First-principles data

## CoFe₄Th in No. 187
r2SCAN meta-GGA results
G: 61 GPa
Young's modulus E: 159 GPa

## CrCuGaSe₄ in No. 91
r2SCAN meta-GGA results
Cu local moment: -0.13 μ_B
Ga local moment: 0.03 μ_B
Cr local moment: 2.83 μ_B

## Bi2SeS2 in R-3m
r²SCAN+rVV10 and r²SCAN results
dimensionless Fröhlich coupling strength for electrons: 0.728
conduction-band polaron binding energy: 17 meV
electron polaron mass: 0.25 m_e
Fröhlich coupling constant α for holes: 1.24
polaron binding energy Ep (holes): 30 meV
effective mass of the hole polaron: 0.95 m_e

## C2H2ClN3 in Pca21
r²SCAN+rVV10 results
G: 9.2 GPa
Young's modulus E: 23.4 GPa
Poisson coefficient: 0.27
ρ: 1.84 g/cm^3
bulk modulus of elasticity: 14.0 GPa
universal anisotropic index: 4.4

## HfMg₃Pd₄ in No. 123
DFT (PBEsol) results
ΔHf: -0.69 eV atom⁻¹

## GaInSe₃TeZn in No. 1
DFT (PBEsol) results
directional harmonic mean hole mass ⟨1/mh*⟩⁻¹: 0.229 m_e

## CoFe₃ in No. 65
r2SCAN meta-GGA results
R(450 nm): 52 %
R(550 nm): 53 %
R(633 nm): 55 %
R(650 nm): 55 %

## RbTaMoO6 in Imma
r²SCAN shifted to the HSE06 gap results
optical absorption edge at 1 μm⁻¹ (direct transitions only): 3.61 eV
calculated optical absorption onset relative to Eg: 0.15 eV
optical absorption edge at 10 μm⁻¹ (direct transitions only): 3.90 eV
direct-transition absorption coefficient α(589 nm): 0.00 per μm
photovoltaic efficiency limit of a 0.5 μm film from direct optical transitions: 0.8 %

## GaMn₈V₃ in No. 156
r2SCAN meta-GGA results
ΔHf: 0.08 eV atom⁻¹

## AgCu₃ in No. 139
HSE12 results
softest optical mode frequency at q = 0 (negative if unstable): 110.5 1/cm

## Fe₃H in No. 139
r2SCAN meta-GGA results
average volume per atom: 9.3 Å³ per atom

## GeO₂ in No. 33, (010) slab, O-terminated, with Ge, O and O beneath, from the bulk band edges
HSE06 hybrid DFT results
surface IP: 10.71 eV

## BiGaO₃ in No. 2, point defect v_Bi (q = 0), supercell of 30 atoms
r2SCAN meta-GGA results
cell spin magnetic moment: 3 μ_B
maximum spin magnetic moment on a single atom: 0.811 μ_B

## Cu₂PtSi in No. 44
r2SCAN meta-GGA results
(ρλ)_max (worst transport axis): 10.2 ×10⁻¹⁶ Ω m²

## Br₃Cs₂FPd in No. 38
r²SCAN+rVV10 shifted to the HSE06 gap results
RI (long-wavelength limit): 1.78
electronic dielectric constant: 3.16
refractive index n (λ = 589 nm): 1.83
birefringence Δn at long wavelengths: 0.240
Δn(589 nm): 0.296
νd: 19

## AlCa₂O₄ in No. 139
r²SCAN+rVV10 results
G: 68 GPa
Young's modulus E: 177 GPa

## BiIrO₆Sr₂ in No. 14
HSE06 hybrid DFT results
calculated electronic band gap: 0.76 eV

## B₂S₃ in No. 152
DFT (PBEsol) results
K0: 30 GPa

## Al₄Au₃GeSr₂ in No. 115
r2SCAN meta-GGA results
ρ: 7.42 g/cm^3

## tetragonal Tb₂O₂Te(101)/tetragonal La₂Pd₂O₅(100) interface
r²SCAN+rVV10 with HSE06 band edges results
remark: 4f levels left out
valence-band offset (Tb₂O₂Te minus La₂Pd₂O₅): 1.71 eV
conduction-band offset (Tb₂O₂Te minus La₂Pd₂O₅): 0.613 eV

## AsAuSb₂ in No. 8
r2SCAN meta-GGA results
Im ε_inter at ħω = 3 eV: 12
Im ε_inter at ħω = 5 eV: 4.2

## C₁₃H₁₄O₅ in No. 4
r²SCAN+rVV10 results
energy above the convex hull: 249 meV atom⁻¹
cohesive energy of the solid: 4.89 eV atom⁻¹
ρ: 1.54 g/cm^3

## Ag₂Ba₃Zn in No. 62
r2SCAN meta-GGA results
N(EF): 0.76 per eV per atom

## double half-Heusler InNi₂SbTi₂
r²SCAN + SOC results
remark: The undoped crystal's own electrons and holes change the coefficient by 10 μV/K or more up to 10¹⁹ per cm³ at 600 K and up to 10²⁰ at 900 K, and the second set's often at heavier doping and lower temperature too. Those values, of which some even have their sign reversed, hang on the gap, and on giving electrons and holes the same relaxation time. HSE06 gives these bands a gap of 0.60 eV
conductivity-to-relaxation-time ratio (undoped, a direction, 300 K): 0.00023 ×10¹⁸ per Ω m s
conductivity-to-relaxation-time ratio (undoped, a direction, 600 K): 0.11 ×10¹⁸ per Ω m s
conductivity-to-relaxation-time ratio (undoped, a direction, 900 K): 1.0 ×10¹⁸ per Ω m s
σc/τ (undoped, 300 K): 0.00024 ×10¹⁸ per Ω m s
σc/τ (undoped, 600 K): 0.11 ×10¹⁸ per Ω m s
σc/τ (undoped, 900 K): 1.0 ×10¹⁸ per Ω m s